First-principles data

| crystal | symmetry | method | result |
|---|---|---|---|
| Cs3KF4 | Cmmm, no. 65 | r²SCAN | mean electron effective mass 0.50 electron masses |
| Cu3Al | Pmmm, no. 47 | r²SCAN | reflectance (450 nm) 53 %; reflectance (550 nm) 61 %; reflectance (633 nm) 84 %; reflectance (650 nm) 85 % |